First-principles data

[LDA] ZrVSi2 (Pmn21), (100) surface, 3.7 Å film: surface formation energy = 2.21 J m-2
[r2SCAN+rVV10] LiLu2Os (Fm-3m), (100) surface: surface formation energy = 1.49 J m-2
[PBEsol] Ru (Fm-3m), (111) surface, 15.4 Å film (remark: doubtful: it includes the strain energy of another functional's geometry): surface formation energy = 2.76 J m-2
[r2SCAN] Be₃Ni(1 0 0) (I4/mmm), 9.4-Å-thick slab (remark: doubtful: it includes the strain energy of another functional's geometry): surface formation energy = 2.47 J m-2
[r2SCAN+rVV10] Th5O8Te2 (I4/mmm), (001) surface: surface formation energy = 0.20 J m-2
[r2SCAN+rVV10] La(CN)₃(1 0 0) (Fm3̄m): surface formation energy = 0.32 J m-2
[LDA] MnP-type NiSi (Pnma), (001) surface, 11.0 Å film (remark: doubtful: it includes the strain energy of another functional's geometry): surface formation energy = 2.18 J m-2
[PBE] PtIn₂(1 1 1) (Fm3̄m): surface formation energy = 0.69 J m-2
[PBE] lautite (CuAsS) (Pnma), (0 1 0)-oriented surface, 5.7-Å-thick slab: surface formation energy = 0.37 J m-2
[r2SCAN] U₃Fe₂Si₇(0 0 1) (Cmmm): surface formation energy = 1.73 J m-2
[r2SCAN+rVV10] Li₃YSb₂(011̄2) (P3̄m1): surface formation energy = 0.74 J m-2
[r2SCAN] TaNiAs₂(1 0 1) (Pnma), spin-paired calculation: surface formation energy = 0.74 J m-2
[WC] Ga₂AlAsSb₂(0 1 0) (Imm2), 6.4-Å-thick slab (remark: doubtful: it includes the strain energy of another functional's geometry): surface formation energy = 0.65 J m-2
[PBE] Y₂Rh(1 1 0) (I4/mcm): surface formation energy = 1.05 J m-2
[r2SCAN] ZrAu₂Zn(1 1 0) (Fm3̄m): surface formation energy = 1.39 J m-2
[r2SCAN] InGaS₂Te(0 1 0) (Imm2), 11.2-Å-thick slab (remark: doubtful: the cell's symmetry or starting geometry may have kept it from a lower structure): surface formation energy = 0.68 J m-2
[PBEsol] CoFe(1 0 0) (Cmmm), 8.3-Å-thick slab: surface formation energy = 2.93 J m-2
[PET-OMAD-S (machine-learned potential)] galena (PbS) (Fm-3m), (110) surface, 18.8 Å film: surface formation energy = 0.47 J m-2
[r2SCAN+rVV10] RbNbO3 (P4mm), (101) surface (remark: may be polar): surface formation energy = 1.49 J m-2
[r2SCAN] BaLu2NiO5 (P4/mbm), (101) surface, no spin: surface formation energy = 1.38 J m-2
[r2SCAN] AcRhSb(101̄1) (P6̄m2): surface formation energy = 0.81 J m-2
[r2SCAN] full-Heusler Ni₂ZrSn(3 3 1), spin-paired calculation: surface formation energy = 1.73 J m-2
[PBE] TiNbRu₂(1 1 0) (Fm3̄m), 6.6-Å-thick slab: surface formation energy = 2.17 J m-2
[r2SCAN] GeSi₃₁(1 1 0) (I4̄3m) (remark: may be polar): surface formation energy = 1.70 J m-2
[r2SCAN] LiAlTiO₄(1 1 0) (Imma) (remark: may be polar): surface formation energy = 1.34 J m-2
[r2SCAN+rVV10] CaThAsI3 (P21/m), (10-2) surface: surface formation energy = 0.22 J m-2
[PBE] InGa₂As₃(112̄0) (P3m1), 6.3-Å-thick slab: surface formation energy = 0.53 J m-2
[PBE] BaNiP(0001) (P6₃/mmc), spin-paired calculation: surface formation energy = 0.86 J m-2
[r2SCAN] Na₃PN₂O₆(0 1 0) (Imm2), 5.2-Å-thick slab: surface formation energy = 0.28 J m-2
[PBE] beta1-NiZn(1 1 0), spin-paired calculation: surface formation energy = 1.60 J m-2
[r2SCAN] K₂Sr₂Ta₃O₁₀(1 0 1) (I4/mmm): surface formation energy = 1.12 J m-2
[vdW-DF-cx] MgZnSe₂(101̄0) (P6₃mc), 3.5-Å-thick slab (remark: doubtful: it includes the strain energy of another functional's geometry): surface formation energy = 0.50 J m-2